Calculated properties

rhombohedral MgSSe₄Zn₄ (space group R3m) was studied in DFT (LDA), where its unit cell volume (hexagonal axes, 30 atoms) equals 657.1 Å³ and its volume per atom equals 21.90 Å³.

Cu3Zr2TiN6 (space group C2/m) was studied in DFT (r2SCAN), where its unit cell volume equals 264.7 Å³, its number of formula units Z equals 2 and its volume per atom equals 11.03 Å³.

orthorhombic GeSi₃ (space group Fmm2) was studied in GFN1-xTB (tight binding), where its unit cell volume equals 379.2 Å³ and its number of atoms in the cell equals 16.

Within r²SCAN+rVV10, hexagonal AsLiSr (space group P-62m) is found to have a unit cell volume of 213.8 Å³, a number of formula units Z of 3 and a volume per atom of 23.75 Å³.

Within DFT (r2SCAN), cubic OSc₃Zn (space group Pm-3m) is found to have a unit cell volume (Z = 1) of 82.09 Å³ and a volume per atom of 16.42 Å³.

orthorhombic AlInN₅Sc₃ (space group Imm2) was studied in DFT-PBEsol, where its unit cell volume equals 218.3 Å³, its number of formula units Z equals 2 and its volume per atom equals 10.92 Å³.

orthorhombic CuIr₃ (space group Cmmm) was studied in PET-OMat-S (machine-learned potential), where its unit cell volume (Z = 2) equals 112.4 Å³.

monoclinic GaLaSe₂ (space group P2₁) was studied in optB88-vdW, where its unit cell volume (Z = 2) equals 207.7 Å³.

Within hybrid DFT (HSE06), rhombohedral Mo₆Ta (space group R-3m) is found to have a unit cell volume (hexagonal axes, 21 atoms) of 330.3 Å³.

monoclinic As₆GaInY₄ (space group Cm) was studied in DFT-PBEsol, where its unit cell volume equals 667.6 Å³, its number of formula units Z equals 2 and its volume per atom equals 27.82 Å³.

PtNi2Fe3 (space group P3m1) was studied in PET-OMat-S (machine-learned potential), where its unit cell volume (Z = 1) equals 73.64 Å³.

tetragonal CoGa₅La (space group P4/mmm) was studied in DFT (r2SCAN), where its unit cell volume (7 atoms) equals 129.3 Å³.

monoclinic GeN₂OTi (space group Cc) was studied in WC, where its unit cell volume (Z = 4) equals 309.4 Å³.

Within DFT (r2SCAN), tetragonal SiTa₂ (space group I4/mcm) is found to have a unit cell volume of 192.1 Å³, a number of atoms in the cell of 12 and a volume per atom of 16.01 Å³.

Cd2Ga2O5 (space group R3m) was studied in DFT-PBEsol, where its unit cell volume (hexagonal axes, Z = 3) equals 340.4 Å³.

Within r²SCANh, orthorhombic BiCaIO₂ (space group Cmcm) is found to have a unit cell volume (20 atoms) of 432.2 Å³.

cubic CrMn₂Ni (space group Fm-3m) was studied in DFT (r2SCAN), where its unit cell volume equals 223.9 Å³ and its number of atoms in the cell equals 16.

tetragonal AsPdRh (space group P4/nmm) was studied in DFT-PBEsol, where its unit cell volume (Z = 2) equals 91.15 Å³ and its volume per atom equals 15.19 Å³.

hexagonal O₃S (space group P6₃22) was studied in TM, where its unit cell volume (8 atoms) equals 60.53 Å³.

Within DFT-PBEsol, rhombohedral HLiO₆P₂ (space group R32) is found to have a unit cell volume (hexagonal axes, Z = 3) of 202.6 Å³ and a volume per atom of 6.752 Å³.

Within HISS+SOC, LuCuGe (space group P63mc) is found to have a unit cell volume of 107.2 Å³, a number of atoms in the cell of 6 and a volume per atom of 17.86 Å³.

Within SevenNet-l3i5 (machine-learned potential), orthorhombic Mg₃Pt₃SbSn (space group Pmm2) (remark: doubtful: it relaxed to a cell whose proportions differ from the given one's by over 8%) is found to have a unit cell volume of 145.5 Å³ and a number of formula units Z of 1.

Within PBE+U, tetragonal GeLi₂O₆W (space group P4/m) is found to have a unit cell volume of 103.9 Å³ and a number of atoms in the cell of 10.

SrLaFeMoO6 (space group P21/m) was studied in r²SCAN+U, where its unit cell volume (20 atoms) equals 251.6 Å³ and its volume per atom equals 12.58 Å³.

Within HSE06+D3, monoclinic Sb₂Se₃ (space group P2₁/c) is found to have a unit cell volume of 518.4 Å³ and a number of atoms in the cell of 20.

rhombohedral Br₆PtSr (space group R-3m) was studied in r²SCAN+rVV10, where its unit cell volume (hexagonal axes, 24 atoms) equals 777.4 Å³.

Within r²SCAN+rVV10, orthorhombic Cl₃CuFK₂ (space group Amm2) is found to have a unit cell volume (14 atoms) of 343.0 Å³.

Within DFT-PBE, orthorhombic Gd₂O₃ (space group Pnma) is found to have a unit cell volume of 302.8 Å³ and a number of atoms in the cell of 20.

monoclinic CrNiO₅V (space group C2/c) was studied in DFT (r2SCAN), where its unit cell volume equals 370.9 Å³, its number of atoms in the cell equals 32 and its volume per atom equals 11.59 Å³.

Within SevenNet-0 (machine-learned potential), cubic CuLa₂S₆Ti (space group Fm-3m) is found to have a unit cell volume of 813.6 Å³ and a number of formula units Z of 4.

Within DFT (r2SCAN), cubic Hf₃Sb (space group Pm-3n) is found to have a unit cell volume (8 atoms) of 171.1 Å³ and a volume per atom of 21.38 Å³.

Ti3Os (space group Immm) was studied in SCAN+rVV10, where its unit cell volume (8 atoms) equals 124.0 Å³.